First-principles data

Compound, Space group, Method, Result
antifluorite K2O, Fm-3m, BEEF-vdW, cell volume V 281.0 Å³; number of atoms in the cell 12
Tl₂Te, "P3̄m1, #164", DFT (PBEsol), cell volume V (3 atoms) 101.0 Å³
Co₃Rh, "P6₃/mmc, #194", r2SCAN meta-GGA, cell volume V 93.20 Å³; number of atoms in the cell 8
CaLa₂Ag₅Au, "Amm2, #38", HSE06 hybrid DFT, cell volume V 449.1 Å³; number of formula units Z 2
Nb2W3, C2/m, DFT (PBE), cell volume V (Z = 2) 167.1 Å³; volume per atom 16.71 Å³
ZnBr2, P42/nmc, PBEsol+D3(BJ), cell volume V (6 atoms) 150.2 Å³; volume per atom 25.03 Å³
Ni₄HgSb, "C2/m, #12", DFT-LDA, cell volume V (Z = 2) 156.5 Å³
CaMg₂ZnBi₂N₆, "P1, #1", DFT (PBEsol), cell volume V (12 atoms) 180.6 Å³